monoclinic MgP4 (P2_1/c) by r2SCAN -> Raman shift of the strongest line 396 cm^-1, percentage of the total Raman spectral area in the strongest line 48, Raman efficiency dS/dΩ of the most intense line 3400 ×10⁻⁹ per cm per sr, total Raman scattering efficiency S 7000 ×10⁻⁹ per cm per sr, average electronic dielectric constant 9.12
hexagonal PtScP (P-62m) by r2SCAN -> ε2^inter(3 eV) 13, ε2^inter(5 eV) 8.9
orthorhombic As4Se3 (Pnma) by r2SCAN+rVV10 -> net magnetization 0.00 Bohr magnetons per atom
monoclinic CaS3O10 (P2_1/c) by r2SCAN -> ion-clamped dielectric constant 2.38, ε_ion 3.26, RI 1.54, refractive index anisotropy (Δn) 0.019, electronic zero-frequency reflectivity R(0) 0.046, electronic contribution to the polarizability 14.5 Å³ per formula unit